Calculated properties

[r²SCAN] Zn5N3 [R-3, rhombohedral]: unit cell volume (hexagonal axes) = 1440 Å³, number of formula units Z = 15
[GGA-PBEsol] HgZnSeTe [R3m, rhombohedral]: unit cell volume (hexagonal axes) = 679.9 Å³, number of formula units Z = 6